Calculated properties

Within r2SCAN+rVV10, BaF2(110) on top of ZnGa2O4(110) is found to have a work per unit area to separate the interface into two free surfaces of 0.931 J/m^2, a shortest nearest-neighbor distance across the interface of 1.98 Å and an interface dipole Δ of -2.11 eV.
Pa-3 CoS2(100) on Fm-3m Cu(100) was studied in r2SCAN+rVV10, where its work per unit area to separate the interface into two free surfaces equals 1.69 J/m^2, its shortest nearest-neighbor distance across the interface equals 2.27 Å and its V_CPD equals 0.347 eV.